DFT results

Crystal & experimental value & Method & Remark & Hole barrier [eV] \\
\hline
amorphous La0.6Hf0.4O1.7 on GaN & - & r2SCAN with hybrid band edges & a learned potential made the glass & 0.741 \\
interface between CdCr and Al2O3 & - & r2SCAN with HSE06 band edges & a learned potential made the glass; doubtful & 4.438 \\
interface between crystalline Zr3TiC4 and ZrO2, with 7 O/nm² at the interface & - & r2SCAN with HSE06 band edges & a learned potential made the glass; doubtful & 4.038 \\
interface between Mo3Ni and SiO2 & - & r2SCAN with HSE06 band edges & a learned potential made the glass; doubtful & 5.07 \\
interface between crystalline Os3Ta and HfO2, with 2 O/nm² at the interface & - & r2SCAN with HSE06 band edges & a learned potential made the glass; doubtful & 3.311 \\
largely disordered HfSr on amorphous ZrO2 & - & r2SCAN with HSE06 band edges & a learned potential made the glass; doubtful & 4.414 \\
interface between Ni3Ti and Al2O3 & - & r2SCAN with HSE06 band edges & a learned potential made the glass; doubtful & 4.198 \\
crystalline Ta3TiN4 on amorphous HfSiO4 with 4.5 O/nm² between them & - & r2SCAN with HSE06 band edges & a learned potential made the glass; doubtful & 3.456 \\
interface between Ta3Co and HfSiO4 & - & r2SCAN with HSE06 band edges & a learned potential made the glass; doubtful & 4.616 \\
monolayer BiOI on a RhTe2 electrode & - & r2SCAN+rVV10 with HSE06 band edges & this method failed a lab check: a barrier's change between two contacts, against spectra & 1.846 \\
interface between Ca3Cr and SiO2 & - & r2SCAN with HSE06 band edges & a learned potential made the glass; doubtful & 6.117 \\
Hf contact on In2AsP(110) & - & r2SCAN with HSE06 band edges & this method failed a lab check: a barrier's change between two contacts on one III–V crystal; this method failed a lab check: a barrier's change between two nitrides or other such compounds on Si or Ge & 0.76 \\
monolayer WSe2 channel with a Ti0.9Si0.1O2 dielectric & - & r2SCAN with hybrid band edges & a learned potential made the glass; this method failed its lab check & 3.514 \\
GaN channel with a Hf0.5Si0.5O1.22N0.52 dielectric & - & r2SCAN with hybrid band edges & a learned potential made the glass & 0.135 \\
interface between crystalline NbAlC2 and HfSiO4, with 7 O/nm² at the interface & - & r2SCAN with HSE06 band edges & a learned potential made the glass; doubtful & 4.308 \\
interface between Ga and HfSiO4 & - & r2SCAN with HSE06 band edges & a learned potential made the glass; doubtful & 4.53 \\
interface between AlNi and Al2O3 & - & r2SCAN with HSE06 band edges & a learned potential made the glass; doubtful & 4.553 \\
interface between crystalline W3TaC4 and ZrO2, with 4.5 O/nm² at the interface & - & r2SCAN with HSE06 band edges & a learned potential made the glass; doubtful & 3.854 \\
interface between Ba3Cu and Al2O3 & - & r2SCAN with HSE06 band edges & a learned potential made the glass; doubtful & 5.264 \\
interface between Pt and HfO2 & Pt on HfO2: Schottky barrier for holes 2.8 eV (film, valence band top relative to Pt Fermi level, XPS) & r2SCAN with HSE06 band edges & a learned potential made the glass; doubtful & 2.77 \\
interface between crystalline V3MoC4 and ZrO2, with 2 O/nm² at the interface & - & r2SCAN with HSE06 band edges & a learned potential made the glass; doubtful & 3.981 \\
crystalline HfTi on amorphous Al2O3 with 2 O/nm² between them & - & r2SCAN with HSE06 band edges & a learned potential made the glass; doubtful & 4.566 \\
AlMo on amorphous HfO2 & - & r2SCAN with HSE06 band edges & a learned potential made the glass; doubtful & 4.18 \\
largely disordered AgNi on amorphous ZrO2 with 7 O/nm² between them & - & r2SCAN with HSE06 band edges & a learned potential made the glass; doubtful & 2.245 \\
4H-SiC channel with a Lu0.7Mg0.3O1.35 dielectric & - & r2SCAN with hybrid band edges & a learned potential made the glass & 2.531 \\
interface between W3Ni and HfO2 & - & r2SCAN with HSE06 band edges & a learned potential made the glass; doubtful & 3.904 \\
interface between Sb3Mo and ZrO2 & - & r2SCAN with HSE06 band edges & a learned potential made the glass; doubtful & 3.267 \\
GaN channel with a Pr0.5Si0.5O1.07N0.46 dielectric & - & r2SCAN with hybrid band edges & a learned potential made the glass; 4f levels left out & -0.07 \\